PdInGaTe4 (space group I-4), gap: own, wavelength: 589, thickness: 500 by r2SCAN+rVV10 with independent particles and r2SCAN+rVV10's gap, at 589 nm -> optical constant n at 589 nm 4.50, optical anisotropy Δn (589 nm) 0.029